Calculations on rhombohedral Sc$_{4}$PdInGa$_{2}$ (R$\bar{3}$m) with r2SCAN yield a magnitude of e²qQ/h at the In site of 46.8 MHz, a highest nuclear quadrupole resonance frequency of indium of 7.79 MHz, a V$_{zz}$(Ga) of 0.84 ×10²¹ V/m², an EFG asymmetry parameter η at the Ga site of 0.00, a magnitude of e²qQ/h at the Ga site of 3.46 MHz and a highest nuclear quadrupole resonance frequency of gallium of 1.73 MHz. With r2SCAN, we obtain for trigonal LuSc$_{15}$In$_{32}$O$_{72}$ (P3) a heat of formation of -2.48 eV per atom. With r2SCAN+rVV10, we obtain for tetragonal Ga$_{2}$Te$_{5}$(101) on top of cubic AlP(110) an ideal work of separation (W$_{sep}$) of 0.96 J/m^2, a shortest nearest-neighbour distance across the interface of 2.37 Å and an interface dipole Δ of -0.26 eV. With r2SCAN0, we obtain for tetragonal ordered Cs$_{1.5}$Rb$_{0.5}$Te (P$\bar{4}$m2) (using the Cs$_{3}$RbSe$_{2}$ cell parameters) a calculated E$_{g}$ of 3.55 eV. Calculations on F incorporated on the Te sublattice (F$_{\mathrm{Te}}$) in rhombohedral ordered Cd$_{0.5}$Zn$_{0.5}$Te (R3m) (Wyckoff site 3a, x = 0, y = 0, z = 0.13) with r2SCAN+rVV10 with HSE06 band edges yield a transition level (+/-) above E$_{v}$ of 1.07 eV and a transition level (+/-) below E$_{c}$ of 0.62 eV. With r2SCAN+rVV10, we obtain for triclinic ZnInAlTe$_{3}$Se (P1) a stiffness coefficient c$_{44}$ of 26.1 GPa, a stiffness coefficient c$_{55}$ of 26.1 GPa, a stiffness coefficient c$_{66}$ of 32.4 GPa, a stiffness coefficient c$_{14}$ of 0.1 GPa, a stiffness coefficient c$_{15}$ of 3.6 GPa and a stiffness coefficient c$_{16}$ of -4.5 GPa. Calculations on LaMnRuGe2 (I-4m2) with r2SCAN yield an electron occupation of the 5d subshell per lanthanum atom of 2.2, an occupied La 5d band center relative to the Fermi level of -2.57 eV, an electron occupation of the 4f subshell per lanthanum atom of 0.2, an occupied La 4f band center relative to the Fermi level of -1.87 eV, an electron occupation of the 3d subshell per manganese atom of 5.6 and an occupied Mn 3d band center relative to the Fermi level of -2.93 eV. Calculations on tetragonal MgMoSn$_{4}$ (I4/mcm) with r2SCAN yield a real part of the dielectric function at 633 nm of 18 and an imaginary dielectric function ε$_{2}$(633 nm) of 19. With r2SCAN, we obtain for tetragonal Zn$_{2}$SnGeN$_{4}$ (I$\bar{4}$) (under uniaxial strain of +1% in the [001] direction, other dimensions fixed) a ⟨d$_{NN}$⟩ of 1.944 Å, a shortest Zn nearest-neighbour distance of 2.043 Å and a maximum first-shell bond length around zinc of 2.065 Å. With r2SCAN, we obtain for rhombohedral KLi$_{2}$Ga$_{2}$Ge$_{2}$ (R$\bar{3}$m) a real part of the dielectric function at 633 nm of 12 and an imaginary dielectric function ε$_{2}$(633 nm) of 15. With r2SCAN+rVV10, we obtain for an AgMg(110)/Si-terminated V$_{3}$Si(111) stack a separation work of 2.28 J/m^2, an adhesion work (no more than twice the surface energy of the metal) of 2.18 J/m^2, a wetting angle of 0 ° and an interface distance d$_{int}$ of 1.79 Å. Calculations on monoclinic Sr$_{2}$Ni(PO$_{4}$)$_{2}$ (P2$_{1}$/c) with r2SCAN+U (remark: without LO-TO splitting) yield a highest-frequency Γ mode without LO–TO splitting of 1145 1/cm.